With r2SCAN+rVV10, we obtain for tetragonal CsMgSb in P4/nmm a root mean square atomic displacement (Cs, ∥ c, 298 K) of 0.144 Å, an rms vibrational amplitude of cesium in a direction perpendicular to c at 298 K of 0.145 Å, a root mean square atomic displacement (Mg, ∥ c, 298 K) of 0.131 Å, an rms vibrational amplitude of magnesium in a direction perpendicular to c at 298 K of 0.116 Å, a root mean square atomic displacement (Sb, ∥ c, 298 K) of 0.123 Å and an rms vibrational amplitude of antimony in a direction perpendicular to c at 298 K of 0.107 Å.
Calculations on TiBi in P63/mmc with DFT (r2SCAN) yield a λ_dip (reflectance) of 480 nm and a reflectance at the dip of 44 %.
With hybrid DFT (HSE06), we obtain for CuInS2(110) on top of ZnSnP2(110) (remark: not checked against measurements) an E_v(CuInS2) - E_v(ZnSnP2) of -0.14 eV and an E_c(CuInS2) - E_c(ZnSnP2) of -0.67 eV.
With DFT (r2SCAN), we obtain for tetragonal AuAg2Zn in P4/mmm a product of resistivity and electron mean free path in the ab plane of 8.988 10⁻¹⁶ Ω m² and a c-axis resistivity scaling figure of merit (ρ_0λ) of 8.936 10⁻¹⁶ Ω m².
Calculations on Na2PdH2F8 in C2/m with DFT (r2SCAN) yield a m_e* (DOS) of 7.7 m0, an effective density of states in the conduction band at 300 K of 5.4e+20 cm^-3, a spacing of the two lowest CBs of 0.20 eV, a hole effective mass of 34 m0, a hole density-of-states effective mass of 34 m0 and an effective density of states in the valence band at 300 K of 4.9e+21 cm^-3.
Calculations on cubic Nb6AlTe in Pm-3 with DFT (r2SCAN) yield an electron–phonon coupling constant λ of 1.51, a percentage of the electron-phonon coupling constant λ from the three lowest branches of 16 %, a critical temperature for superconductivity of 24 K, an anisotropic superconducting transition temperature of 26 K, a superconducting transition temperature from the McMillan formula of 22 K and a critical temperature T_c estimated with the Allen–Dynes equation of 25 K.
With DFT (r2SCAN), we obtain for the (210) surface of PtAsP in P213 (ending in P over P and 2 Pt) a workfunction of 5.11 eV.
With DFT (PBEsol), we obtain for trigonal LiYbAg2SbP in P3m1 ((1,1) superlattice) a ΔE_f of -0.54 eV atom⁻¹.
Calculations on orthorhombic Mg2PdO4 in Cmmm with PBEsol+DMFT yield a largest long-lived d-shell local moment in the paramagnetic state of 0.039 Bohr magnetons and a largest unscreened (instantaneous) d-shell local moment of 1.095 Bohr magnetons.
Calculations on cubic MgHg3Te4 in P-43m with hybrid DFT (HSE06) yield a computed band gap of 0.77 eV.
Calculations on electron carriers in orthorhombic CaMg3O4 in Cmmm with r2SCAN+SOC yield a thermopower S with 1e+18 carriers/cm³ at 900 K of -508 uV/K, a thermopower S with 1e+19 carriers/cm³ at 900 K of -312 uV/K and a thermopower S with 1e+20 carriers/cm³ at 900 K of -136 uV/K.
With hybrid DFT (HSE06), we obtain for triclinic PdV3S6 in P-1 a computed band gap of 0.00 eV.
With DFT (r2SCAN), we obtain for orthorhombic Pd3Se in Cmcm a volumetric mass density of 9.93 g/cc, an energy relative to the most stable decomposition products of 20 meV/atom, an atomisation energy per atom of 3.90 eV atom⁻¹ and an electronic density of states at the Fermi level N(E_F) of 0.26 per eV per atom.
With DFT (r2SCAN), we obtain for cubic Ba2ZrTiO6 in Fm-3m a mean LO phonon frequency ω_LO of 79 meV.
With vdW-DF-cx, we obtain for rhombohedral Sr2CdCu in R3m a product of resistivity and electron mean free path in the ab plane of 16.11 10⁻¹⁶ Ω m² and a c-axis resistivity scaling figure of merit (ρ_0λ) of 19.67 10⁻¹⁶ Ω m².
Calculations on amorphous B49Sr27Si24 oxide with DFT (r2SCAN) (remark: a learned potential made the glass) yield a static dielectric constant of 6.771.